Simulation summary

triclinic K2Pu3O8(SeO3)2 in P-1 by r²SCAN => total magnetization per formula unit 6.00 Bohr magnetons
Zr3TaMo2B2N4 in Amm2 by r²SCAN => total spin moment 0.00 μB per formula unit
CoSb2O6 in P42/mnm by PBE0 (remark: in its own antiferromagnetic order) => magnetic moment 0.00 μB/formula unit
cubic Mo4Cr3WMn4Ga4 in P-43m by AM05 (remark: another spin order may be lower) => magnetic moment 7.74 μB per formula unit
tetragonal Rh4BeZnAl2 in I4/mmm by r²SCAN => magnetic moment per formula unit 0.00 μB
rhombohedral calcium carbonate in R3m by r²SCAN => total spin moment 0.00 μB per formula unit
delafossite copper scandium oxide in R-3m by r²SCAN => net magnetic moment 0.00 μB per formula unit
rhombohedral Ba2AsCl in R-3m by HSEsol => total spin moment per formula unit 0.00 μB
orthorhombic ErCr2B6 in Immm by GGA-PBE (remark: 4f moments left out) => total spin moment 0.00 μB per formula unit
Ga24Si5CO48 in P2/m by r2SCANh => net magnetic moment 0.00 μB per formula unit
NbIrBe in P-62m by r²SCAN => net moment 0.00 μB/formula unit
cubic NaPrPtSn in F-43m by r²SCAN (remark: 4f moments left out) => magnetic moment 0.00 μB per formula unit
trigonal KSnAsS in P3m1 by r²SCAN => total spin moment 0.00 μB/formula unit
Rb3CrTe4 in I-43m by LDA (remark: another spin order may be lower) => total magnetization per formula unit 1.00 Bohr magnetons
orthorhombic K3Cu3P2 in Cmcm by r2SCAN+rVV10 => net magnetic moment 0.00 μB per formula unit
LaMnSi in P4/nmm by rev-vdW-DF2 => net moment per formula unit 1.79 μB
PbBiO2F in P4/nmm by optB86b-vdW => total magnetic moment 0.00 μB/formula unit
hexagonal Y5Pb3 in P63/mcm by PBE+D3 => magnetic moment 0.00 μB per formula unit
tetragonal WV2MoO10 in P-4 by mBJ (remark: another spin order may be lower) => net magnetic moment 2.00 μB per formula unit
rhombohedral Cd2Mn3Te5 in R3m by GGA-PBE (remark: not the ground state) => magnetic moment 15.0 μB per formula unit
hexagonal Zr2ZnN in P63/mmc by r²SCAN => net magnetic moment 0.00 μB per formula unit
tetragonal MnFe2Zn in P4/mmm by r²SCAN => net magnetic moment 8.9 μB/formula unit
hexagonal BaAgP in P63/mmc by GGA-PBEsol => total magnetization per formula unit 0.00 Bohr magnetons
triclinic Tl2MgNp3O12 in P-1 by r2SCAN+U => total magnetic moment 1.00 μB/formula unit